DFT results

Al2 La1 Y2 (P4/mbm, no. 127)
functional: r²SCAN
nearest neighbours (Al–Al): 2.74 Å
nearest neighbours (Y–Al): 3.13 Å
nearest neighbours (La–Al): 3.46 Å

Ag1 Li3 Pu2 S6 (C2/m, no. 12)
functional: r²SCAN
nearest neighbours (Li–S): 2.60 Å
nearest neighbours (Pu–S): 2.68 Å
nearest neighbours (Ag–S): 2.79 Å